{"compound": "MgZrIrCo", "space_group": "P-43m", "method": "PBEsol+DMFT", "electronic specific-heat coefficient γ [mJ/(mol K²)]": 9.152}
{"compound": "monoclinic Mg2Pd3", "space_group": "C2/m, #12", "method": "DFT (r2SCAN)", "energy above hull (E_hull) [meV per atom]": 0.0, "cohesive energy (E_coh) [eV atom⁻¹]": 3.80, "density of states at the Fermi energy [per eV per atom]": 0.26, "γ_bare [mJ/(mol K²)]": 3.00, "mass density [g/cc]": 7.92}
{"compound": "W–Ir glass (63 at.% W and 37 at.% Ir)", "method": "DFT (r2SCAN)", "remark": "a learned potential made the glass; some cells are partly ordered", "vibrational entropy at 300 K [k_B per atom]": 4.63, "phonon zero-point energy [meV per atom]": 25.1}
{"compound": "monoclinic InSbS4", "space_group": "P2/m, #10", "method": "r2SCAN+rVV10", "vib. entropy (50 K) [J/(mol K)]": 19.8, "vib. entropy (100 K) [J/(mol K)]": 57.0, "vib. entropy (200 K) [J/(mol K)]": 127.2, "vib. entropy (298 K) [J/(mol K)]": 179.4, "vib. entropy (600 K) [J/(mol K)]": 278.4, "vib. entropy (1000 K) [J/(mol K)]": 354.0}
{"compound": "tetragonal La3AgAl2", "space_group": "P4/mmm, #123", "method": "DFT (r2SCAN)", "energy above hull (E_hull) [meV per atom]": 56, "cohesive energy (E_coh) [eV atom⁻¹]": 3.98, "density of states at the Fermi energy [per eV per atom]": 0.56, "γ_bare [mJ/(mol K²)]": 7.92, "mass density [g/cc]": 5.79}
{"compound": "orthorhombic TaMoRhPt", "space_group": "Pmmm, #47", "method": "PET-OMAD-S (machine-learned potential)", "lowest ω_opt(Γ) (< 0 if imaginary) [cm^-1]": 119.3, "directionally averaged linear coefficient of thermal expansion (CTE) at 300 K [ppm/°C]": 6.413, "Grüneisen γ(300 K)": 2.114, "heat capacity Cp at 300 K [J/(mol K)]": 96.16, "entropy at 298.15 K [J/(mol K)]": 136.16}
{"compound": "Cu2CrCl6", "space_group": "P-1", "method": "r2SCAN+U+rVV10", "energy above hull (E_hull) [meV per atom]": 20, "density of states at the Fermi energy [per eV per atom]": 0.61, "γ_bare [mJ/(mol K²)]": 12.87, "mass density [g/cc]": 3.52}
{"compound": "rhombohedral Pd3TeSe5", "space_group": "R3, #146", "system": "with the lattice vectors of Pt3TeSe5", "method": "PBEsol+DMFT", "electronic specific-heat coefficient γ [mJ/(mol K²)]": 8.910}
{"compound": "Ba2HfPtO6", "space_group": "Fm-3m", "method": "DFT (r2SCAN)", "lowest ω_opt(Γ) (< 0 if imaginary) [cm^-1]": 121.5, "directionally averaged linear coefficient of thermal expansion (CTE) at 300 K [ppm/°C]": 6.770, "Grüneisen γ(300 K)": 1.496, "heat capacity Cp at 300 K [J/(mol K)]": 203.9, "entropy at 298.15 K [J/(mol K)]": 232.1}
{"compound": "triclinic Cu2ZnSnSeS3", "space_group": "P1, #1", "method": "DFT (r2SCAN)", "CV at 50 K [J/(mol K)]": 60.8, "CV at 100 K [J/(mol K)]": 117.6, "CV at 200 K [J/(mol K)]": 168.8, "CV at 298 K [J/(mol K)]": 184.0, "CV at 600 K [J/(mol K)]": 195.2, "CV at 1000 K [J/(mol K)]": 198.4}
{"compound": "cubic Sc2FeCu", "space_group": "Fm-3m, #225", "method": "DFT (r2SCAN)", "energy above hull (E_hull) [meV per atom]": 153, "cohesive energy (E_coh) [eV atom⁻¹]": 4.21, "density of states at the Fermi energy [per eV per atom]": 0.93, "γ_bare [mJ/(mol K²)]": 8.76, "mass density [g/cc]": 5.29}
{"compound": "tetragonal Sc2HfAuN", "space_group": "P4/mmm, #123", "method": "DFT (r2SCAN)", "energy above hull (E_hull) [meV per atom]": 35, "cohesive energy (E_coh) [eV atom⁻¹]": 5.75, "density of states at the Fermi energy [per eV per atom]": 0.41, "γ_bare [mJ/(mol K²)]": 4.80, "mass density [g/cc]": 9.51, "formation energy E_f calculated with spin–orbit coupling (SOC) [eV atom⁻¹]": -1.251}